Simulation summary

| crystal | symmetry | theory | result |
|---|---|---|---|
| Cu11La12Sb16 | P-4 | r2SCAN | unit cell volume (39 atoms) 964.9 Å³ |
| TaLaAs2 | R-3m | rMS-RPBEl | cell volume (hexagonal axes) 267.9 Å³; number of formula units Z 3 |
| Sn5AuCo4 | P4/mmm | PBEsol | unit cell volume 162.7 Å³; number of atoms in the cell 10 |
| YGaGe | I41md | r2SCAN | unit-cell volume (12 atoms) 247.1 Å³ |
| hafnium titanate (HfTiO4) | Pmc21 | PET-OMAD-S (machine-learned potential) | volume of the conventional unit cell 219.3 Å³; number of atoms in the cell 12 |
| ScSH | P-6m2 | PET-OMat-S (machine-learned potential) | unit cell volume (3 atoms) 37.56 Å³ |
| potassium azide (KN3) | P4/mmm | PET-OMat-S (machine-learned potential) | volume of the unit cell (4 atoms) 73.02 Å³; volume per atom 18.25 Å³ |
| Sn3In2Sr2 | C2/m | PBEsol | cell volume V (14 atoms) 410.0 Å³; volume per atom 29.29 Å³ |
| LiHfIrSn | F-43m | PET-OMAD-S (machine-learned potential) | cell volume V (16 atoms) 261.9 Å³ |
| WMo | P4/nmm | r2SCAN | volume of the conventional unit cell 63.07 Å³; number of atoms in the cell 4 |
| Gd2RhIrB4 | P21/m | r2SCAN+rVV10 | unit-cell volume 202.2 Å³; number of formula units Z 2 |
| lithium thioindate (LiInS2) | P3m1 | LDA | cell volume V 87.05 Å³; number of formula units Z 1; volume per atom 21.76 Å³ |
| TiIrBr6 | C2/c | vdW-DF-cx | unit cell volume 841.1 Å³; number of formula units Z 4 |
| Bi4Sb3Te | Pm | r2SCAN+rVV10 | volume of the unit cell (8 atoms) 260.4 Å³; volume per atom 32.55 Å³ |
| Ir4Na3Ge4 | I-43m | r2SCAN | unit cell volume 426.4 Å³; number of atoms in the cell 22 |
| Zn2Hg2MgO5 | R3m | r2SCAN | unit-cell volume (hexagonal axes) 412.3 Å³; number of formula units Z 3 |
| Pt6Ge2Si | P-6 | PET-OMat-S (machine-learned potential) | cell volume V (Z = 1) 140.3 Å³ |
| AgWO3 | Pm-3m | PET-MAD-S 1.6 (machine-learned potential) | unit-cell volume (5 atoms) 58.91 Å³; volume per atom 11.78 Å³ |
| PtNiTa4 | I422 | PBEsol | cell volume (Z = 2) 195.4 Å³ |
| CuPdYLa | Amm2 | r2SCAN | conventional cell volume (8 atoms) 189.8 Å³ |
| TiTa7C8 | Pmmm | PET-OMat-S (machine-learned potential) | conventional cell volume (Z = 1) 177.9 Å³ |
| Cd4GeTe6 | Cc | HSE06+D3 | cell volume (Z = 4) 1366 Å³ |
| FrK2I2Br | Cm | PBEsol | conventional cell volume 1078 Å³; number of formula units Z 4 |
| TiScSb | I4/mmm | r2SCAN+rVV10 | unit cell volume 250.1 Å³; number of atoms in the cell 12 |
| Ni5GeGa | P4/mmm | r2SCAN | unit cell volume (Z = 1) 83.99 Å³ |
| hexagonal palladium silicide | - | r2SCAN | conventional cell volume (9 atoms) 127.0 Å³ |
| Ca6Se3O2 | C2/m | vdW-DF2 | unit cell volume (Z = 2) 529.4 Å³ |
| In2K2IBr5 | P1 | LDA | unit-cell volume 344.2 Å³; number of formula units Z 1 |
| NbLaBa2O6 | Fm-3m | BLYP | volume of the conventional unit cell 692.8 Å³; number of atoms in the cell 40 |
| GeBi2S2Te2 | R3m | LDA | unit cell volume (hexagonal axes, Z = 3) 550.2 Å³ |
| NiZnO3 | R-3 | r2SCAN+U | cell volume V (hexagonal axes) 281.1 Å³; number of atoms in the cell 30 |
| VNb4N5 | R-3m | PET-OMat-S (machine-learned potential) | unit cell volume (hexagonal axes) 318.1 Å³; number of atoms in the cell 30 |